1. NaTbGeO4 (space group Pnma), T/K = 300: r2SCAN frequency at 50% cumulative lattice thermal conductivity 52 cm^-1, frequency at 90% cumulative lattice thermal conductivity 130 cm^-1
2. ZnTeO4 (space group C2/c), at 300 K: r2SCAN frequency at 50% cumulative lattice thermal conductivity 53 cm^-1, frequency at 90% cumulative lattice thermal conductivity 186 cm^-1
3. AgCuCdSiSe4 (space group I-4), T/K = 300: r2SCAN frequency at 50% cumulative lattice thermal conductivity 21 cm^-1, frequency at 90% cumulative lattice thermal conductivity 63 cm^-1
4. BaZnOSe (space group P3m1), T/K = 300: r2SCAN frequency at 50% cumulative lattice thermal conductivity 47 cm^-1, frequency at 90% cumulative lattice thermal conductivity 128 cm^-1
5. Ti2Pd3 (space group Cmcm), T/K = 300: r2SCAN frequency at 50% cumulative lattice thermal conductivity 58 cm^-1, frequency at 90% cumulative lattice thermal conductivity 208 cm^-1
6. Cs2PtCl4 (space group P4/mmm), at 300 K: r²SCAN+rVV10 frequency at 50% cumulative lattice thermal conductivity 22 cm^-1, frequency at 90% cumulative lattice thermal conductivity 49 cm^-1
7. BaIn2Se2S2 (space group Cccm), T/K = 600: r²SCAN+rVV10 frequency at 50% cumulative lattice thermal conductivity 29 cm^-1, frequency at 90% cumulative lattice thermal conductivity 87 cm^-1
8. BaAlSi5O2N7 (space group P1), T/K = 300: r2SCAN frequency at 50% cumulative lattice thermal conductivity 197 cm^-1, frequency at 90% cumulative lattice thermal conductivity 439 cm^-1
9. Si2Te (space group Cmcm), T/K = 600: r²SCAN+rVV10 frequency at 50% cumulative lattice thermal conductivity 73 cm^-1, frequency at 90% cumulative lattice thermal conductivity 208 cm^-1
10. half-Heusler TmPtSb, T/K = 600: r2SCAN frequency at 50% cumulative lattice thermal conductivity 56 cm^-1, frequency at 90% cumulative lattice thermal conductivity 127 cm^-1
11. NaBaP (space group P-62m), T/K = 300: r²SCAN+rVV10 frequency at 50% cumulative lattice thermal conductivity 43 cm^-1, frequency at 90% cumulative lattice thermal conductivity 133 cm^-1
12. inverse spinel MgIn2O4 (space group P4122), T/K = 600: r2SCAN frequency at 50% cumulative lattice thermal conductivity 50 cm^-1, frequency at 90% cumulative lattice thermal conductivity 97 cm^-1
13. Ra2MgMoO6 (space group Fm-3m), T/K = 600: r2SCAN frequency at 50% cumulative lattice thermal conductivity 60 cm^-1, frequency at 90% cumulative lattice thermal conductivity 287 cm^-1
14. CsGdCdTe3 (space group Cmcm), at 300 K: r²SCAN+rVV10 frequency at 50% cumulative lattice thermal conductivity 30 cm^-1, frequency at 90% cumulative lattice thermal conductivity 76 cm^-1
15. LiCoF4 (space group P21/c), T/K = 300: r²SCAN+U frequency at 50% cumulative lattice thermal conductivity 90 cm^-1, frequency at 90% cumulative lattice thermal conductivity 209 cm^-1
16. Sr7CaPt2O12 (space group R32), T/K = 300: r2SCAN frequency at 50% cumulative lattice thermal conductivity 58 cm^-1, frequency at 90% cumulative lattice thermal conductivity 133 cm^-1